{"compound": "Ag7Sn", "space_group": "Fm-3m, No. 225", "method": "r2SCAN meta-GGA", "average volume per atom [Å^3/atom]": 18.0}